First-principles data

formula  symmetry  method  absorption of a small sphere in water (400 to 700 nm) [μm²/μm³]  absorption of a small sphere in water (700 to 1350 nm) [μm²/μm³]
Sn2Mg2Ca2Ba  R-3m  r²SCAN  12  3.6
AlNi  C2/m  r²SCAN  16  7.2
CuIrTiHf  F-43m  r²SCAN  18  5.4
CaIrInGa  C2/m  r²SCAN  18  6.5
ZnV5  C2/m  r²SCAN  11  4.0
RhPtP  Pcca  r²SCAN  18  5.5
Sn3InMg  Ama2  r²SCAN  9.7  2.8
Ag2In2Ga  C2/m  r²SCAN  8.7  2.2